DFT results

According to DFT (r2SCAN), TbCo2Si2 (space group No. 139) has a superconducting transition temperature for μ* = 0.10 without 4f moments of 0.00 K and a superconducting transition temperature for μ* = 0.16 without 4f moments of 0.00 K.